crystal, symmetry, method, result
CuNb3, Cmmm, r2SCAN+rVV10, cell volume (Z = 2) 130.6 Å³
ZrNiSi3, Cmmm, DFT (r2SCAN), cell volume 298.9 Å³; number of formula units Z 4